Task: estimate the r2SCAN, against HSE06's band edges result for Hᵢ in chalcopyrite beryllium silicon nitride.
Answer: donor ionization energy ΔED from the conduction band edge 1.13 eV, acceptor level above the VBM 3.74 eV, depth ΔE of the deepest defect level from the closer of Ec and Ev 1.13 eV and formation energy of H_i⁺ at the VBM -0.46 eV

Task: estimate the r2SCAN, against HSE06's band edges result for Li_{Mg} in orthorhombic LaYMgTeSe₃ (Pnma, no. 62).
Answer: donor ionization energy ΔED from the conduction band edge 2.33 eV, acceptor level above the VBM 0.20 eV, depth ΔE of the deepest defect level from the closer of Ec and Ev 0.20 eV, defect-related photoluminescence (PL) peak energy 1.70 eV and classical barrier for nonradiative carrier capture 1.38 eV